DFT results

Mo5RuGe2 (P-4m2); MACE-MPA-0 (machine-learned potential); conventional cell volume (8 atoms) 120.8 Å³; volume per atom 15.10 Å³
AgBCuGaO$_4$ (I$\bar{4}$); SevenNet-0 (machine-learned potential); conventional cell volume (16 atoms) 172.8 Å³
FePtPdNi (Pmmm); EAM (force field); conventional cell volume 51.48 Å³; number of formula units Z 1; volume per atom 12.87 Å³
ZrAsF (P4/nmm); r²SCAN+rVV10; conventional cell volume (Z = 2) 90.78 Å³
PdTe$_2$ (palladium ditelluride) (P$\bar{3}$m1); PBEsol; conventional cell volume 71.58 Å³; number of formula units Z 1; volume per atom 23.86 Å³
Ba10CuRu4O20 (I4/m); r2SCAN; conventional cell volume 1085 Å³; number of formula units Z 2
GeP$_2$Pb (P3m1); PBE+D3(BJ); conventional cell volume 107.4 Å³; number of atoms in the cell 4
As$_3$NS$_{12}$Zr$_2$ (Pm); PBE; conventional cell volume (18 atoms) 478.5 Å³
BaIn4Sn3 (P4/mmm); LDA; conventional cell volume (8 atoms) 235.4 Å³; volume per atom 29.43 Å³
CuPt-ordered GaAs$_{0.5}$Sb$_{0.5}$; PET-OMAD-S (machine-learned potential); conventional cell volume (hexagonal axes, 12 atoms) 306.9 Å³
AgGaSTe (I212121); SevenNet-l3i5 (machine-learned potential); conventional cell volume (16 atoms) 427.8 Å³; volume per atom 26.74 Å³
Al$_2$GeHf (I4/mmm); PBEsol; conventional cell volume 133.8 Å³; number of atoms in the cell 8